Computed values

Within r2SCAN+rVV10 with independent particles and r2SCAN+rVV10's gap, where absorption reaches 1 per μm, Cs4BeSb2 (space group R-3m) (remark: by direct transitions alone, 0.38 eV above the indirect gap) is found to have a photon energy at which absorption reaches 1 per μm of 1.79 eV.
rhombohedral AuSiSb (space group No. 160) was studied in r2SCAN with independent particles and r2SCAN's gap, where absorption reaches 1 per μm (remark: by direct transitions alone, 1.19 eV above the indirect gap), where its photon energy at which absorption reaches 1 per μm equals 1.97 eV.